monoclinic Sc4FeGa (space group C2/c), (001) slab, 10.6 Å film / DFT-LDA / theoretical band gap: 0.00 eV
tetragonal TaRh2Al (space group P4/mmm) / PET-OMat-S (machine-learned potential) (remark: without LO-TO splitting) / top zone-centre optical mode: 331 cm-1
tetragonal Ra4SrBr10 (space group I4/m) / r2SCAN+rVV10 / EFG Vzz (Ra): 1.88 ×10²¹ V/m² / (Vxx − Vyy)/Vzz at the Ra site: 0.79 / EFG Vzz (Sr): 0.017 ×10²¹ V/m² / (Vxx − Vyy)/Vzz at the Sr site: 0.00 / magnitude of e²qQ/h at the Sr site: 0.125 MHz / highest-frequency Sr NQR line: 0.021 MHz
monoclinic La2PdPt (space group P2_1/m) / r2SCAN meta-GGA (remark: metallic, and in good metals electrons carry most of the heat) / B/G ratio: 3.93 / longitudinal elastic wave velocity (vl): 3.35 km s⁻¹ / S-wave velocity VS: 1.46 km s⁻¹ / Debye velocity: 1.65 km s⁻¹ / θD: 167 K / lower limit of lattice thermal conductivity: 0.40 W m-1 K-1